With MS-PBEl, we obtain for intermetallic TaW4Mo5 [P4/mmm, #123] (remark: doubtful: the k-mesh, or the interpolation on it, may be too coarse) an average DOS within approximately ±0.2 eV of the Fermi level of 0.595 states/eV per atom.
Calculations on an ultrathin sheet of GeSb2Se4 (two monolayers in the same orientation, selenium above germanium) with LDA (remark: doubtful: the k-mesh, or the interpolation on it, may be too coarse) yield a work function of 5.7 eV.